| compound | space group | system | functional | wave-like tunneling fraction of κL at 300 K from the Boltzmann transport equation with a machine learning potential and one element's atomic mass altered [%] | relative contribution of four-phonon processes to the scattering of heat-carrying modes at 300 K, from the Boltzmann transport equation with a machine-learned potential and one element's atomic mass modified [%] | κ-weighted median phonon MFP at 300 K with mass substitution on one element (Boltzmann transport, ML force field) [nm] | κL along a at 300 K (MLIP + BTE, one element's mass changed) [W/(m·K)] | MLIP-based phonon thermal conductivity in the b direction at 300 K from Boltzmann transport theory with one element's mass artificially altered [W/(m·K)] | lattice thermal conductivity along the c axis at 300 K (BTE, machine-learning potential) with the atomic mass of one element changed [W/(m·K)] |
|---|---|---|---|---|---|---|---|---|---|
| LiTaO2 | P63/mmc, #194 | temperature: 300, mass of: Li, mass: 24.3 | Boltzmann equation in PET-MAD, on a structure that the potential relaxed and DFT didn't, with Li's mass set to 24.3 | 1.52 | 37.1 | 15.8 | 13.62 | 13.62 | 3.87 |
| Ca2Ti3O8 | C2/m, #12 | temperature: 300, mass of: Ti, mass: 118.7 | Boltzmann equation in PET-MAD, on a structure that the potential relaxed and DFT didn't, with Ti's mass set to 118.7 | 20.49 | 16.6 | 10.2 | 2.41 | 3.44 | 3.64 |
| LiHfIrSi | F-43m, #216 | temperature: 300, mass of: Li, mass: 1.0 | Boltzmann equation in PET-MAD, on a structure that the potential relaxed and DFT didn't, with Li's mass set to 1 | 2.58 | 4.7 | 29.8 | 5.28 | 5.28 | 5.28 |